Calculated properties

tetragonal Nb2RuB2 (P4/mnc)
functional: r2SCAN
wavelength (dip in reflectance): 470 nm
reflectance (dip in reflectance): 50 %

trigonal SrSc2S3 (P-3m1)
functional: r2SCAN
wavelength (dip in reflectance): 440 nm
reflectance (dip in reflectance): 5 %

ZrTiCSe (P-3m1)
functional: r2SCAN
wavelength (dip in reflectance): 400 nm
reflectance (dip in reflectance): 33 %

cubic SrLaMg4 (F-43m)
functional: r2SCAN
wavelength (dip in reflectance): 440 nm
reflectance (dip in reflectance): 43 %

ScZrIn (P63/mmc)
functional: r2SCAN
wavelength (dip in reflectance): 400 nm
reflectance (dip in reflectance): 43 %

cubic Ni4InSb12 (Im-3)
functional: r2SCAN
wavelength (dip in reflectance): 650 nm
reflectance (dip in reflectance): 57 %

CaMnC (P4/nmm)
functional: r²SCAN+rVV10
wavelength (dip in reflectance): 400 nm
reflectance (dip in reflectance): 23 %

rhombohedral Rh3InSnSe2 (R-3m)
functional: r2SCAN
wavelength (dip in reflectance): 450 nm
reflectance (dip in reflectance): 40 %

tetragonal Au4InSnSb2 (I4/mmm)
functional: r2SCAN
wavelength (dip in reflectance): 660 nm
reflectance (dip in reflectance): 77 %

tetragonal CaHfIr2Al (I-4m2)
functional: r2SCAN
wavelength (dip in reflectance): 560 nm
reflectance (dip in reflectance): 43 %

orthorhombic Ta2Rh5Ge (Pbam)
functional: r2SCAN
wavelength (dip in reflectance): 670 nm
reflectance (dip in reflectance): 50 %

monoclinic Ca3Ga2Si2 (C2/m)
functional: r2SCAN
wavelength (dip in reflectance): 530 nm
reflectance (dip in reflectance): 38 %

tetragonal La2YMgCo (P4/mmm)
functional: r2SCAN
wavelength (dip in reflectance): 420 nm
reflectance (dip in reflectance): 46 %

Sr3In2Al2 (Immm)
functional: r2SCAN
wavelength (dip in reflectance): 580 nm
reflectance (dip in reflectance): 45 %

orthorhombic SrMgIn2 (Cmcm)
functional: r2SCAN
wavelength (dip in reflectance): 500 nm
reflectance (dip in reflectance): 58 %

orthorhombic NbNiCu (Immm)
functional: r2SCAN
wavelength (dip in reflectance): 640 nm
reflectance (dip in reflectance): 53 %

monoclinic Y6PdAs2Se3 (C2/m)
functional: r2SCAN
wavelength (dip in reflectance): 600 nm
reflectance (dip in reflectance): 20 %

orthorhombic Sr2IrZn (Amm2)
functional: r2SCAN
wavelength (dip in reflectance): 410 nm
reflectance (dip in reflectance): 43 %

ScPdZn11 (C2/m)
functional: r2SCAN
wavelength (dip in reflectance): 510 nm
reflectance (dip in reflectance): 54 %

orthorhombic Nb3AlB4 (Pmmm)
functional: r2SCAN
wavelength (dip in reflectance): 570 nm
reflectance (dip in reflectance): 50 %

SrRhPt2Ga4 (R-3m)
functional: r2SCAN
wavelength (dip in reflectance): 410 nm
reflectance (dip in reflectance): 33 %

Sc2Mg2Ag2CdTl (P-4m2)
functional: r2SCAN
wavelength (dip in reflectance): 540 nm
reflectance (dip in reflectance): 36 %

tetragonal Sc2MnInC (P4/mmm)
functional: r2SCAN
wavelength (dip in reflectance): 510 nm
reflectance (dip in reflectance): 43 %

Sc5Pd4Pt (P4/mmm)
functional: r2SCAN
wavelength (dip in reflectance): 440 nm
reflectance (dip in reflectance): 18 %

YAu8 (I4/mmm)
functional: r2SCAN
wavelength (dip in reflectance): 420 nm
reflectance (dip in reflectance): 34 %

hexagonal Y3NiZn3Ge2 (P-62m)
functional: r2SCAN
wavelength (dip in reflectance): 420 nm
reflectance (dip in reflectance): 43 %

rhombohedral Sc4RhZnGa2 (R-3m)
functional: r2SCAN
wavelength (dip in reflectance): 460 nm
reflectance (dip in reflectance): 43 %

hexagonal ScRhSn (P-62m)
functional: r2SCAN
wavelength (dip in reflectance): 440 nm
reflectance (dip in reflectance): 46 %

tetragonal ZrIn (P4/mmm)
functional: r2SCAN
wavelength (dip in reflectance): 520 nm
reflectance (dip in reflectance): 43 %

orthorhombic Mg2AgZn3 (Fmmm)
functional: r2SCAN
wavelength (dip in reflectance): 700 nm
reflectance (dip in reflectance): 66 %

NbNiIr (P63/mmc)
functional: r2SCAN
wavelength (dip in reflectance): 620 nm
reflectance (dip in reflectance): 48 %

V4NiGa (Cmmm)
functional: r2SCAN
wavelength (dip in reflectance): 540 nm
reflectance (dip in reflectance): 52 %